Computed values

Within r2SCAN meta-GGA, Cs3Sr2NpO6 (C2/m) is found to have an electron effective mass me* at 5° from a of 9.4 m₀, an effective mass of electrons along the crystallographic b axis of 15 m₀ and an electron effective mass along a direction 5° from the reciprocal axis c* of 16 m₀.